r2SCAN, against HSE06's band edges predicts that N at the O position in HfSn2O4 (space group P42/mbc) has a defect's acceptor level, above the valence-band top of 0.80 eV and a depth of N's deepest level of 0.80 eV. a hydrogen-like model (on r2SCAN's band mass) predicts that P at the S position in Ru2SeS3 (space group P21) (remark: a hydrogen-like estimate) has a defect's acceptor level, above the valence-band top of 0.08 eV and a defect's deepest level, from the nearer band edge of 0.08 eV. r2SCAN, against HSE06's band edges predicts that Au on Zn's site in Zn2Si2SbAs3 (space group C2) has a defect's acceptor level, above the valence-band top of 0.20 eV and a defect's deepest level, from the nearer band edge of 0.20 eV.